Computed values

[r²SCAN+rVV10] SnPbO3 in R-3: total spin moment per formula unit = 0.00 μB